First-principles data

gamma-In₂S₃ (space group P-3m1, No. 164) was studied in r2SCAN+rVV10, where its mean electron effective mass equals 0.32 m_e.